| Formula | Symmetry | Theory | Magnetic moment per atom [μB/atom] |
|---|---|---|---|
| Ca6N3HBr2 | P-3m1 | r2SCAN meta-GGA | 0.00 |